First-principles data

## cesium tetrachlorochromate(II) (I4/mmm, tetragonal)
r2SCAN+U+rVV10 results
charge-current spin polarization P_j: 100 %

## rubidium lead plutonium sulfide Rb3PbPu3S8 (R-3m, rhombohedral)
r2SCAN+rVV10 results
charge-current spin polarization P_j: 100 %

## potassium protactinium plutonium selenide K3PaPu2Se6 (C2/m, monoclinic)
r2SCAN+rVV10 results
charge-current spin polarization P_j: 100 %

## BrCl3CuFr2 (I4mm, tetragonal)
r2SCAN+rVV10 results
charge-current spin polarization P_j: -100 %

## copper magnesium oxide CuMg7O8 (P4/mmm, tetragonal)
DFT-r2SCAN results
charge-current spin polarization P_j: -99 %

## rubidium barium osmium oxide RbBa2Os3O12 (R-3m, rhombohedral)
DFT-r2SCAN results
charge-current spin polarization P_j: -100 %

## C2MgO6Rb (C2/c, monoclinic)
DFT-r2SCAN results
charge-current spin polarization P_j: -100 %

## thallium cerium sulfide TlCe4S8 (C2/m, monoclinic)
r2SCAN+rVV10 results
charge-current spin polarization P_j: 100 %

## Cu3NbO16P4 (Pm, monoclinic)
DFT-r2SCAN results
charge-current spin polarization P_j: -100 %

## K3PbPu3S8 (R-3m)
r2SCAN+rVV10 results
charge-current spin polarization P_j: 56 %

## titanium monofluoride (P3m1, trigonal)
r2SCAN+U+rVV10 results
charge-current spin polarization P_j: 7 %

## Ni3O16P4V (Pm, monoclinic)
r2SCAN+U results
charge-current spin polarization P_j: 100 %